Computed values

| crystal | symmetry | method | remark | Pugh ratio (K/G) | longitudinal acoustic velocity [km s⁻¹] | transverse speed of sound [km s⁻¹] | average sound velocity [km s⁻¹] | θ<sub>D</sub> [K] | minimum phonon thermal conductivity [W m⁻¹ K⁻¹] |
|---|---|---|---|---|---|---|---|---|---|
| Rh<sub>6</sub>SiZn<sub>5</sub> | #71 | r2SCAN meta-GGA | metallic, and in good metals electrons carry most of the heat | 2.28 | 5.63 | 2.97 | 3.32 | 419 | 1.2 |
| CLa<sub>2</sub>O<sub>5</sub> | #40 | r2SCAN meta-GGA | - | 2.60 | 5.71 | 2.88 | 3.23 | 395 | 1.1 |
| CuGa<sub>3</sub>Zr<sub>2</sub> | #8 | r2SCAN meta-GGA | metallic, and in good metals electrons carry most of the heat | 1.69 | 5.53 | 3.18 | 3.53 | 410 | 1.0 |
| CoLa<sub>8</sub>Pd<sub>2</sub> | #12 | r2SCAN meta-GGA | metallic, and in good metals electrons carry most of the heat | 2.03 | 2.73 | 1.49 | 1.66 | 156 | 0.32 |
| AgAlS<sub>2</sub> | #166 | r2SCAN meta-GGA | - | 3.47 | 5.07 | 2.31 | 2.60 | 287 | 0.74 |
| Cu<sub>3</sub>Mn<sub>2</sub>F<sub>12</sub>·12H<sub>2</sub>O | #2 | r2SCAN+U | - | 2.27 | 4.61 | 2.43 | 2.72 | 395 | 1.3 |
| AuInMgPd | #216 | r2SCAN meta-GGA | metallic, and in good metals electrons carry most of the heat | 3.72 | 3.84 | 1.71 | 1.93 | 221 | 0.60 |
| MgCoNi | Amm2 | r2SCAN meta-GGA | metallic, and in good metals electrons carry most of the heat | 2.07 | 5.89 | 3.19 | 3.56 | 451 | 1.2 |
| CoPt2Al4 | R-3m | r2SCAN meta-GGA | metallic, and in good metals electrons carry most of the heat | 1.81 | 5.51 | 3.10 | 3.45 | 420 | 1.1 |
| AgAl<sub>5</sub>S<sub>8</sub> | #216 | r2SCAN meta-GGA | - | 2.51 | 6.62 | 3.38 | 3.78 | 426 | 1.1 |
| CuK<sub>3</sub>O<sub>2</sub> | #92 | r2SCAN meta-GGA | - | 2.16 | 4.29 | 2.29 | 2.56 | 280 | 0.67 |
| Cu4Au3Zn4 | Immm | r2SCAN meta-GGA | metallic, and in good metals electrons carry most of the heat | 4.61 | 3.89 | 1.59 | 1.81 | 224 | 0.68 |
| Ag<sub>3</sub>CaO<sub>4</sub> | #223 | r2SCAN meta-GGA | metallic, and in good metals electrons carry most of the heat | 5.15 | 5.08 | 1.99 | 2.26 | 284 | 0.90 |
| HfN<sub>2</sub>Zn | #156 | r2SCAN meta-GGA | - | 2.14 | 5.89 | 3.16 | 3.53 | 458 | 1.3 |
| C<sub>16</sub>H<sub>20</sub>Mo<sub>6</sub>N<sub>6</sub>O<sub>22</sub>Zn | #2 | r2SCAN+rVV10 | - | 2.04 | 4.35 | 2.37 | 2.65 | 362 | 1.1 |
| HfLaNbO<sub>6</sub> | #163 | r2SCAN meta-GGA | - | 2.51 | 5.77 | 2.94 | 3.30 | 405 | 1.1 |
| CoGa<sub>2</sub>GeO<sub>6</sub> | #15 | r2SCAN+U | - | 2.40 | 7.09 | 3.67 | 4.10 | 557 | 1.7 |
| Ca4Ni3(CN)2C | C2/m | r2SCAN meta-GGA | metallic, and in good metals electrons carry most of the heat | 2.21 | 5.99 | 3.18 | 3.56 | 431 | 1.1 |
| MgPd<sub>6</sub>Zr | #123 | r2SCAN meta-GGA | metallic, and in good metals electrons carry most of the heat | 2.69 | 4.87 | 2.43 | 2.72 | 324 | 0.87 |
| Y(SeO4)F | C2/m | r2SCAN meta-GGA | - | 2.46 | 5.35 | 2.75 | 3.08 | 374 | 1.0 |
| FeLa<sub>3</sub>MnS<sub>7</sub> | #173 | r2SCAN meta-GGA | - | 2.07 | 4.67 | 2.53 | 2.83 | 296 | 0.67 |
| Fe<sub>3</sub>NiSb<sub>4</sub> | #10 | r2SCAN meta-GGA | metallic, and in good metals electrons carry most of the heat | 1.65 | 4.29 | 2.48 | 2.76 | 312 | 0.74 |
| La5Pd2Bi | I4/mcm | r2SCAN meta-GGA | metallic, and in good metals electrons carry most of the heat | 4.54 | 2.92 | 1.20 | 1.36 | 130 | 0.30 |
| AgCuPd<sub>2</sub>Sc<sub>4</sub> | #166 | r2SCAN meta-GGA | metallic, and in good metals electrons carry most of the heat | 3.12 | 4.85 | 2.30 | 2.59 | 293 | 0.76 |